- Rb3PmTb2Te6 in C2/m, no. 12: r²SCAN+rVV10 nearest neighbours (Tb–Te) 3.11 Å, nearest neighbours (Pm–Te) 3.16 Å, nearest neighbours (Rb–Te) 3.59 Å
- SrYbCd2Bi4 in I4mm, no. 107: r²SCAN+rVV10 resistivity times mean free path along worst axis 97.9 ×10⁻¹⁶ Ω m²
- KNaTeO3·3H2O in P31c, no. 159: r²SCAN electron density of states mass 3.0 m_e, effective density of conduction states at 300 K 1.3e+20 per cm³, distance to the next conduction band 0.22 eV, hole mass 4.1 m_e, hole density of states mass 9.6 m_e, effective density of valence states at 300 K 7.4e+20 per cm³
- calcium cyanamide(10-14) in R-3m, no. 166, outermost layer N, subsurface CaC: r²SCAN filled surface states above valence top 0.70 eV, tensile surface stress averaged over directions -1.0 N/m
- Sr6Sb2AsP in P21/c: HSE06 theoretical band gap 1.6 eV
- Ga2Al3P2Sb3 in R3m, no. 160: SOGGA lowest optical phonon at the zone centre (negative if imaginary) 34.68 cm⁻¹
- silicon monoselenide in Cmc2_1, no. 36: LDA theoretical band gap 0.4 eV
- CaAg2Sn in Pmmn, 119Sn Mössbauer spectrum: r²SCAN isomer shift against CaSnO3 or SnO2 (Sn) 1.89 mm/s, quadrupole splitting (Sn) 0.67 mm/s, field gradient Vzz (Sn) -7.96 ×10²¹ V/m², field gradient's asymmetry (Sn) 0.23
- Mg30CoMnO32 in P4/mmm, no. 123: r²SCAN+U other spins edge below the valence band top 1.10 eV, other spins edge above the conduction band bottom 1.08 eV
- Sr2Pt4InSb3 in P-4m2, no. 115: r²SCAN permittivity at 633 nm (ε1) -2.8, permittivity at 633 nm (ε2) 14
- Ga2GeSb in I-42d, no. 122: r²SCAN+rVV10 states at the Fermi level 0.48 per eV per atom
- TaSeO5 in P1: r²SCAN energy above hull 88 meV/atom, cohesive energy 5.33 eV/atom, density 5.21 g/cm³, formation energy with spin-orbit coupling -1.800 eV/atom
- m-hafnium dioxide, silicon-for-hafnium substitution next to a silicon-for-hafnium substitution: r²SCAN transition level above valence band (+1/0) 0.30 eV, transition level above valence band (0/-2) 4.06 eV
- Li2TeS3 in P2_1/c, no. 14: r²SCAN volume 21 Å³ per atom
- CsBiCuCl6 in C2, no. 5: r²SCAN+rVV10 energy above hull 62 meV/atom, cohesive energy 3.03 eV/atom, density 3.46 g/cm³, formation energy with spin-orbit coupling -1.276 eV/atom
- A15 W3Si: GGA-PBEsol volume 15 Å³ per atom
- K2MnInCl6 in P-1, no. 2: r²SCAN+U+rVV10 shifted to the HSE06 gap refractive index at long wavelengths 1.80, electronic permittivity 3.25, refractive index at 589 nm 1.87, birefringence at long wavelengths 0.039, birefringence at 589 nm 0.077, onset of direct absorption at 1 per μm 2.53 eV
- Zn2Sc2O5 in R3m, no. 160: r²SCAN electronic permittivity 4.10, ionic permittivity 11.7, refractive index 2.02, birefringence 0.047, reflectance below the gap 0.115, electronic polarisability 13.3 Å³ per formula unit
- SiC2P4 in Pn-3m, no. 224: LDA theoretical band gap 0.0 eV
- Ni3Sn4(100) [C2/m] deposited on Sr2Ge(001) [Pnma]: r²SCAN+rVV10 shortest distance across 2.36 Å
- Th2Al in I4/mcm, no. 140: r²SCAN smallest cell that fits diamond(001) within 2% 152 Å², strain at the best simple match to diamond(001) 11.1 %
- Y2SnTe in R-3m: r²SCAN+rVV10 nearest neighbours (Y–Sn) 3.04 Å, nearest neighbours (Y–Te) 3.16 Å
- Sr5C4S in Cm: r²SCAN mean Bader charge (C) -0.97 e, mean Bader charge (S) -1.62 e
- Li6OCl4 in R-3c, no. 167: r²SCAN electron density of states mass 0.51 m_e, effective density of conduction states at 300 K 9.2e+18 per cm³, distance to the next conduction band 1.44 eV, hole mass 1.5 m_e, hole density of states mass 11 m_e, effective density of valence states at 300 K 9.4e+20 per cm³
- huntite-type holmium aluminum borate, antisite boron on the aluminum sublattice, in the growth regime where the defect forms most readily: r²SCAN with HSE06 band edges (remark: further charges may be stable) formation energy with Fermi level at valence band top (charge 0) 2.85 eV, formation energy with Fermi level at valence band top (charge -1) 9.30 eV, formation energy with Fermi level at valence band top (charge -2) 14.87 eV
- Mg3RhIn3 in C2/m, no. 12: r²SCAN interband ε2 (0.5 eV) 86, interband ε2 (0.75 eV) 61, interband ε2 (1 eV) 48, interband ε2 (1.25 eV) 37, interband ε2 (1.5 eV) 34, interband ε2 (2 eV) 24
- VMoSi2Ge2 in Aem2, no. 39: HSE06 density of states within about 0.4 eV of the Fermi level 0.275 states/eV per atom, shear modulus (Hill average) 146.6 GPa, Young's modulus (Hill average) 350.1 GPa, highest zone-centre vibration of the computed cell 370.1 cm⁻¹, energy of mixing from VMoGe4 and VMoSi4 in the Cmme structure 27.20 meV/atom, Poisson's ratio (Hill average) 0.194
- Th2Ga2Te in R-3m, no. 166: r²SCAN+rVV10 formation energy -1.0 eV per atom
- diarsenic trisulfide in C2/m, no. 12, holes: HSE06+SOC highest power factor over relaxation time (300 K) 20 ×10¹⁰ W/(m K² s), highest power factor over relaxation time (600 K) 36 ×10¹⁰ W/(m K² s), highest power factor over relaxation time (900 K) 46 ×10¹⁰ W/(m K² s)
- YCoGa2 in Cmcm, no. 63: r²SCAN magnetic moment 0.0 μB per atom
- Cs2In2(Te4O10)(TeO3)2 in P-1, no. 2, structure from r2SCAN relaxation: LAK theoretical band gap 3.7 eV
- Cu3TaTeS3 in R3m, no. 160, T/K = 600: r²SCAN frequency below which heat is carried (50%) 41 cm-1, frequency below which heat is carried (90%) 61 cm-1